| Compound | Symmetry | System | Functional | Remark | Result | experimental value |
|---|---|---|---|---|---|---|
| LiSb$_{3}$O$_{4}$Cl$_{2}$ | Amm2 | - | PBEsol+D3 | - | enthalpy of formation -1.50 eV/atom | - |
| Pnma BaH2(011) on R-3m Ba3As2O8(01-15) | - | - | r²SCAN+rVV10 with HSE06 band edges | - | valence band lineup (BaH$_{2}$ measured from Ba$_{3}$As$_{2}$O$_{8}$) 2.45 eV | - |
| (101) Pr$_{2}$AuP$_{3}$ surface | Pnma | a half-occupied layer of P termination above P | r2SCAN | - | mean in-plane tensile surface stress 1.4 N/m | - |
| TaMoMn$_{4}$Al$_{2}$ | P4/mmm | double counting: fixed, bands: pbesol, kelvin: 600 | PBEsol+DMFT at 600 K with a fixed double counting, paramagnetic | - | DMFT-calculated electronic gap of the paramagnet 0.0 eV; DMFT mass renormalization 1.74; Sommerfeld coefficient γ per formula unit from DMFT 45.1 mJ/(mol K²); DMFT long-time local moment along one axis in the paramagnetic state, maximum over sites 0.70 Bohr magnetons; maximum DMFT instantaneous local moment √⟨m_z²⟩ 2.02 Bohr magnetons | - |
| Ag$_{2}$MnSb$_{2}$S$_{6}$ | C2/m | - | r2SCAN | - | elastic shear modulus 23.8 GPa; Young's modulus 62.6 GPa; Poisson's coefficient ν 0.32; ρ$_{calc}$ 5.06 g/cm^3; incompressibility K 56.4 GPa; universal anisotropy factor A$_{U}$ 0.70 | - |
| pyrite PtN$_{2}$ | - | F atom occupying a N lattice site, 1 in every 16 substituted | r2SCAN | doubtful: the moment doesn't fit the electron count, so bands are partly filled on this k-mesh | computed widest gap in the density of states around E$_{F}$ 0.396 eV; computed HOMO-LUMO gap 0.000 eV | - |
| glassy SiBNH (atomic ratio Si:B:N:H = 60:11:21:8, 2.279 g/cc) | - | - | r²SCAN+rVV10 | a learned potential made the glass; the alloy has partly unmixed; this method failed its lab check; its conductivities tend to be low | AF thermal conductivity at 100 K 0.384 W m⁻¹ K⁻¹; AF thermal conductivity at 150 K 0.525 W m⁻¹ K⁻¹; AF thermal conductivity at 200 K 0.611 W m⁻¹ K⁻¹; AF thermal conductivity at 250 K 0.665 W m⁻¹ K⁻¹; AF thermal conductivity at 400 K 0.741 W m⁻¹ K⁻¹; AF thermal conductivity at 500 K 0.763 W m⁻¹ K⁻¹ | - |
| WC(10$\bar{1}$1) [P$\bar{6}$m2] on Cu$_{3}$Au(100) [Pm$\bar{3}$m] | - | - | r²SCAN+rVV10 | - | ideal work of separation 3.64 J/m^2; shortest film–substrate distance 2.08 Å; ΔΦ (WC relative to Cu$_{3}$Au) -0.402 eV | - |
| ThSe$_{2}$(101) [Pnma] on Te(10$\bar{1}$0) [P3$_{1}$21] | - | - | r²SCAN+rVV10 | - | ideal work of separation 0.33 J/m^2; shortest film–substrate distance 3.15 Å; interface dipole potential 0.51 eV | - |
| SbAsP$_{2}$ | Cm | - | r²SCAN+rVV10 | - | energy above the ground-state hull 69 meV per atom; crystal binding energy relative to isolated atoms 3.17 eV/atom; ρ$_{calc}$ 4.61 g/cm^3; heat of formation with spin-orbit effects included 0.066 eV/atom | - |
| PuTiO3Cl | C2/m | - | r2SCAN | - | magnitude of the Pu spin magnetic moment with spin-orbit coupling 4.09 Bohr magnetons; total spin moment M$_{spin}$ with spin–orbit coupling (SOC) 4.85 μB per formula unit | - |
| LaCN$_{2}$I | P2$_{1}$/m | - | PBEsol | - | lowest zone-centre optic mode frequency (negative when imaginary) 81.14 cm-1; mean clamped-ion dielectric constant 6.139; mean long-wavelength refractive index 2.478 | - |
| Ca2InAlS5 | Cmc21 | - | r2SCAN | - | elastic shear modulus 24.0 GPa; Young's modulus 61.9 GPa; Poisson's coefficient ν 0.29; ρ$_{calc}$ 3.26 g/cm^3; incompressibility K 46.8 GPa; universal anisotropy factor A$_{U}$ 2.4 | - |
| IrPdZnAl | P4mm | - | r2SCAN | - | interband ε$_{2}$ at 0.5 eV 22; interband ε$_{2}$ at 0.75 eV 17; interband ε$_{2}$ at 1 eV 16; interband ε$_{2}$ at 1.25 eV 18; interband ε$_{2}$ at 1.5 eV 20; interband ε$_{2}$ at 2 eV 16 | - |
| K$_{2}$PbCl$_{8}$ | C2/m | - | r²SCAN + spin-orbit coupling | - | hole-band spin splitting 0.00 meV; coefficient α of the SOC-induced valence-band spin splitting 0.00 eV Å; spin splitting Δ$_{CB}$ 0.00 meV; coefficient α of the linear-in-k spin splitting in the conduction band 0.00 eV Å | - |
| WPd$_{12}$Al$_{3}$ | P4/mmm | - | r2SCAN | - | N(E$_{F}$) 0.46 per eV per atom | - |
| ZrOs$_{2}$Sn | Fm$\bar{3}$m | - | optB86b-vdW | - | harmonic average of the effective mass of holes over crystal directions 0.133 mₑ; shear modulus (VRH average) 87.03 GPa; E$_{VRH}$ 231.7 GPa; elastic stiffness coefficient c$_{11}$ 307.9 GPa; elastic stiffness coefficient c$_{12}$ 189.0 GPa | - |
| Ge2SeTe | R3m | +1.5% uniaxial strain along [1-100] | LDA | - | E(ε) − E(0) 1.048 meV per atom; uniaxial normal stress (compression negative) 0.924 GPa | - |
| Ca2PdAu | Fm-3m | (110) surface, 5.0 Å film | PBEsol | doubtful | density of electronic states g(E) within roughly 0.2 eV on either side of the Fermi level 0.462 states/eV per atom | - |
| CdPdCl$_{4}$ | P2$_{1}$/c | - | HSE06 | - | computed smallest direct gap 2.70 eV; computed electronic band gap E$_{g}$ with SOC included 2.42 eV | - |
| Sb$_{4}$Ta$_{2}$O$_{11}$ | P$\bar{1}$ | +3% equibiaxial strain in (001), other strain components zero | r2SCAN | - | average nearest-neighbor distance 1.961 Å; shortest Sb–neighbor distance in the first coordination shell 1.975 Å | - |
| Ga$_{2}$Cr$_{4}$O$_{9}$ | P$\bar{3}$c1 | - | r²SCAN+U | - | average volume per atom 9.7 Å^3/atom | - |
| Sc$_{5}$As$_{4}$S | I4/m | - | r2SCAN | - | average Bader volume of Sc 11.0 Å^3; average Bader volume of As 29.6 Å^3; average Bader volume of S 26.4 Å^3 | - |
| CsCuPuCl$_{6}$ | C2 | - | r²SCAN+U+rVV10 | - | closest Cu–Cl contact distance 2.27 Å; closest Pu–Cl contact distance 2.55 Å; closest Cs–Cl contact distance 3.50 Å | - |
| BaAgAuGa$_{2}$ | Imm2 | - | PBEsol | - | lowest zone-centre optic mode frequency (negative when imaginary) 39.24 cm-1; electron-phonon coupling parameter 0.560; electron mean free path at room temperature 6.065 nm | - |
| La2Pt3Pd4 | Fmmm | - | r2SCAN | - | average volume per atom 18.9 Å^3/atom | - |
| glassy Si–As–Se (13 at.% Si, 31 at.% As and 56 at.% Se) | - | - | r²SCAN+rVV10 | a learned potential made the glass | density d 3.95 g/cm^3 | - |
| MoN(10$\bar{1}$0) [P6$_{3}$mc] on CaMg$_{2}$Bi$_{2}$(0001) [P$\bar{3}$m1] | - | - | r²SCAN+rVV10 | - | shortest film–substrate distance 2.03 Å | - |
| Ag$_{6}$Zn$_{5}$In | Cmmm | - | r2SCAN | - | σ$_{abs}$/V for a small spherical nanoparticle in water at λ = 400–700 nm 15 μm²/μm³; σ$_{abs}$/V for a small spherical nanoparticle in water at λ = 700–1350 nm 2.6 μm²/μm³ | - |
| BaMnGe | P4/nmm | - | r2SCAN | - | V$_{zz}$ at the Ba nucleus 4.55 ×10²¹ V/m²; electric field gradient asymmetry η at the barium nucleus 0.00; magnitude of e²qQ/h at the Ba site 26.0 MHz; highest NQR transition frequency for Ba 13.0 MHz; V$_{zz}$ at the Mn nucleus 1.35 ×10²¹ V/m²; electric field gradient asymmetry η at the manganese nucleus 0.00 | - |
| KUSe2Cl | P21/m | - | r²SCAN+rVV10 | - | magnitude of e²qQ/h at the Cl site 7.38 MHz; highest NQR transition frequency for Cl 3.71 MHz | - |
| Si$_{3}$N$_{4}$ | P$\bar{3}$m1 | - | r2SCAN | - | ρ$_{calc}$ 3.42 g/cm^3; decomposition energy ΔE$_{d}$ (compound minus competing phases) 130 meV per atom; crystal binding energy relative to isolated atoms 5.89 eV/atom | Si3N4 (hexagonal): density 3.2 g/cm³ (293 K); Si3N4 (α, P31c): cohesive energy 3993.2 kJ/mol |